DFT results

Ti₇ZrN₈ (Fm-3m, cubic); r²SCAN with the coupling to phonons; Sommerfeld coefficient γ (r2SCAN, SOC-corrected where applicable): 28.05 mJ/(mol K²)